Simulation summary

compound, symmetry, method, remark, result
In2Sc3P3N2, C2/m, HSE06, doubtful: it includes the strain energy of another functional's geometry, ΔE_mix vs. C2/m In2Sc3N5 and C2/m In2Sc3P5 190.6 meV per atom
La2O2(O2), C2/m, r2SCAN, -, shear modulus G 50.9 GPa; Young's modulus of elasticity 135 GPa; transverse contraction ratio 0.32; D_calc 6.23 g cm⁻³; K 123 GPa; AU 0.71
C30H18N4, P-1, r2SCAN+rVV10, -, NN C–H separation 1.08 angstrom; NN C–N separation 1.16 angstrom; first-neighbor distance r(C–C) 1.36 angstrom
LiPbWF8, I-4, HSE06, -, theoretical smallest direct gap 3.26 eV